First-principles data

Hf2ZrRh [P4/mmm], +0.8% uniaxial strain along [110] by optB88-vdW → computed VBM–CBM gap 0.0 eV
hexagonal Sr3GaN3 [P63/m], T/K = 300 by r2SCAN → wavenumber below which modes carry 50% of the heat in a polycrystal with 100 nm grains 69 1/cm, wavenumber below which modes carry 90% of the heat in a polycrystal with 100 nm grains 147 1/cm